Calculated properties

[DFT (PBEsol)] RbKMg2BiSb (Aem2, orthorhombic): unit-cell volume = 1596 Å³, number of formula units Z = 8
[r2SCAN meta-GGA] Bi2FeO6 (C2): unit-cell volume (Z = 6) = 701.5 Å³, volume per atom = 12.99 Å³
[DFT (PBEsol)] ReAl2 (P6_3/mmc, hexagonal): unit-cell volume (6 atoms) = 96.87 Å³, volume per atom = 16.14 Å³
[r2SCAN meta-GGA] Be4Sn4P4BiSb3 (P1, triclinic): unit-cell volume (Z = 1) = 382.8 Å³, volume per atom = 23.92 Å³
[PET-OMAD-S (machine-learned potential)] SnSi2 (P-3m1): unit-cell volume = 146.8 Å³, number of formula units Z = 2
[DFT (PBEsol)] TiPdSi (P6_3mc, hexagonal): unit-cell volume (Z = 2) = 89.00 Å³
[r2SCAN meta-GGA] Dy4Ni3Ir (Pmm2): unit-cell volume = 160.4 Å³, number of formula units Z = 1, volume per atom = 20.05 Å³
[MACE-MPA-0 (machine-learned potential)] InGaAlSb2As (C2): unit-cell volume (24 atoms) = 710.8 Å³, volume per atom = 29.62 Å³
[HSE12] Y2Co3Ge (R-3m, rhombohedral): unit-cell volume (hexagonal axes) = 276.0 Å³, number of formula units Z = 3
[r2SCAN meta-GGA] rubidium niobate (Cmcm, orthorhombic): unit-cell volume (20 atoms) = 491.6 Å³, volume per atom = 24.58 Å³
[PET-OMat-S+D3(BJ) (machine-learned potential)] C2N2S2 (P212121): unit-cell volume (Z = 4) = 455.2 Å³
[DFT (PBEsol)] ZrTiNbN3 (Imm2): unit-cell volume (12 atoms) = 126.6 Å³, volume per atom = 10.55 Å³
[r2SCAN meta-GGA] CdHg4S5 (I-4m2, tetragonal): unit-cell volume (20 atoms) = 518.2 Å³
[CHGNet 0.3.0 (machine-learned potential)] Na2AuCoO4 (Pm): unit-cell volume (Z = 1) = 117.2 Å³, volume per atom = 14.65 Å³
[r2SCAN meta-GGA] Hf2TiNi3PdAs4 (Pm): unit-cell volume (11 atoms) = 175.2 Å³, volume per atom = 15.93 Å³
[HSE06 hybrid DFT] TaGeAs (P3_212, trigonal): unit-cell volume (Z = 3) = 146.3 Å³, volume per atom = 16.25 Å³